DFT results

r2SCAN+rVV10 predicts that C₁₁H₁₀O₃ (No. 4) has a heat of formation of -0.22 eV per atom.
GGA-PBEsol predicts that Zn₂HgBeMg₂Te₆ (No. 5) has a heat of formation of -0.47 eV per atom.
r2SCAN+rVV10 predicts that HfAuBiTe₄ (No. 62) has a heat of formation of -0.49 eV per atom.
r2SCAN+rVV10 gives TlGaO₄H₂ (No. 8) a heat of formation of -1.28 eV per atom.
r2SCAN+rVV10 predicts that LaRbSiS₄ (No. 62) has a heat of formation of -1.72 eV per atom.
r²SCAN predicts that CsBiC₂O₆ (No. 15) has a heat of formation of -1.59 eV per atom.
r²SCAN gives Rb3NaH4Po4 (Imm2) a heat of formation of -0.54 eV per atom.
r²SCAN gives Zn₅Hg₂O₇ (No. 119) a heat of formation of -1.21 eV per atom.
r2SCAN+rVV10 predicts that GaIrSrBa (No. 160) has a heat of formation of -0.45 eV per atom.
r²SCAN gives GaPd₃Sr₂Si₄ (No. 115) a heat of formation of -0.65 eV per atom.
r²SCAN predicts that PbSr₃₅Ba₁₈O₅₄ (No. 1) has a heat of formation of -2.85 eV per atom.
r2SCAN+rVV10 gives Mo₂ScB₆ (No. 191) a heat of formation of -0.59 eV per atom.
r2SCAN+D3(BJ) predicts that Br₄ICl₃ (No. 44) has a heat of formation of -0.29 eV per atom.
r²SCAN predicts that a randomly mixed alloy of Ru₀.₂₅Ag₀.₇₅ (No. 194) has a heat of formation of 0.35 eV per atom.
RPA@PBEsol gives WTaTiC3 (P-6) (remark: doubtful: it includes the strain energy of another functional's geometry) a heat of formation of -0.17 eV per atom.
r²SCAN gives Zn₃RhLa (No. 11) a heat of formation of -0.46 eV per atom.
GGA-PBEsol gives SnCuNb (No. 194) a heat of formation of -0.04 eV per atom.
r2SCAN+rVV10 gives BiSnIn (No. 107) a heat of formation of 0.13 eV per atom.
r²SCAN gives AlHf₂N MAX phase a heat of formation of -1.17 eV per atom.
r²SCAN predicts that SnCsPBr₆ (No. 149) has a heat of formation of -0.94 eV per atom.
r²SCAN predicts that MnLa₂O₂ (No. 139) (remark: not the ground state; doubtful: it relaxed to a cell whose proportions differ from the given one's by over 8%) has a heat of formation of -2.25 eV per atom.
r2SCAN+U gives Mn₂Ac₂BaO₇ (No. 139) a heat of formation of -3.00 eV per atom.
r²SCAN predicts that La₃O₄ (No. 12) has a heat of formation of -3.49 eV per atom.
r²SCAN gives Ga₂NP (No. 8) a heat of formation of -0.41 eV per atom.